Simulation summary

## GeI2 [R-3m]
rev-vdW-DF2 results
unit-cell volume (hexagonal axes): 323.5 Å³
number of atoms in the cell: 9
volume per atom: 35.94 Å³